Formula  Symmetry  Functional  Result
SrMgC4  Cmmm, #65  GGA-PBEsol  cell volume (12 atoms) 199.7 Å³
NaO  Immm, #71  MACE-MPA-0 (machine-learned potential)  unit-cell volume (8 atoms) 112.7 Å³
CuFeSe2  P-42m, #111  r2SCAN meta-GGA  volume of the unit cell 171.8 Å³; number of formula units Z 2
Mn2Pd9As  P4/mmm  r2SCAN meta-GGA  volume of the conventional unit cell (Z = 1) 178.9 Å³